First-principles data

With rev-vdW-DF2, we obtain for antimonselite (antimony selenide) a volume of the conventional unit cell of 547.2 Å³, a number of atoms in the cell of 20 and a volume per atom of 27.36 Å³.
With PBEsol, we obtain for K2NiF4-type Ca2SiO4 (space group I4/mmm) a unit cell volume of 147.8 Å³ and a number of atoms in the cell of 14.
Calculations on Ga2 S5 Se3 Zr4 (space group Cm) with PBEsol yield a unit cell volume of 650.0 Å³, a number of formula units Z of 2 and a volume per atom of 23.22 Å³.
Calculations on Sn3 Ta2 Te10 (space group P-3m1) with r2SCAN+D3(BJ) yield a unit cell volume (15 atoms) of 457.2 Å³.